First-principles data

compound; symmetry; system; functional; remark; result
FeB2O4; P-1; at 600 K; r2SCAN+U; -; "frequency below which heat is carried (50%) 127 cm-1; frequency below which heat is carried (90%) 669 cm-1"
NaCu3O2; P2; -; MACE-MPA-0 (machine-learned potential); -; lowest optical phonon at the zone centre (negative if imaginary) 32.27 cm⁻¹
Al₈N₄AsP₃; Cm, No. 8; -; HSE06; -; calculated smallest direct gap 0.723 eV
SrO₂ (strontium peroxide); C2/c, No. 15; +1.5% shear, axes [010] and [001]; HSE06; -; calculated band gap 5.1 eV
CaLa2ZrO6; R-3; -; HSE06; -; calculated band gap 5.9 eV
AgCu₂NbSe₄; P4̄2m, No. 111; Cu(Nb) defect, in the growth environment that most promotes this defect; r2SCAN+rVV10 with HSE06 band edges; -; "formation energy with Fermi level at valence band top (charge -2) 4.56 eV; formation energy with Fermi level at valence band top (charge -3) 6.87 eV; formation energy with Fermi level at valence band top (charge -4) 9.46 eV"
MgMnSnO₄; Imma, No. 74; -; r2SCAN+U shifted to the HSE06 gap; -; "refractive index at 589 nm (along a) 1.88; refractive index at 589 nm (along b) 1.92; refractive index at 589 nm (along c) 1.91"
amorphous 60.1SiO₂·16.8La₂O₃·13.3Nb₂O₅·9.8Al₂O₃; -; -; r2SCAN+rVV10; a learned potential made the glass; "Cahill-Pohl minimum thermal conductivity at 300 K 0.89 W/(m K); Cahill-Pohl minimum thermal conductivity at high temperature 0.99 W/(m K); longitudinal speed of sound 5.01 km/s; transverse speed of sound 2.65 km/s"